{"compound": "Zr5AlSb3", "space_group": "P6_3/mcm", "method": "r2SCAN", "energy above the ground-state hull [meV/atom]": 0.0, "crystal binding energy relative to isolated atoms [eV/atom]": 5.21, "DOS at the Fermi level [per eV per atom]": 0.46, "γ_band [mJ/(mol K²)]": 9.81, "D_calc [g cm⁻³]": 7.37, "DFT+SOC formation energy [eV/atom]": -0.801}
{"compound": "Mn5Fe", "space_group": "Cmmm", "method": "PBEsol+DMFT", "electronic specific heat coefficient C_el/T [mJ/(mol K²)]": 44.322}